Computed values

r2SCAN+rVV10 run on Na2SnGeP2 (#156) finished: heat of formation = -0.36 eV atom⁻¹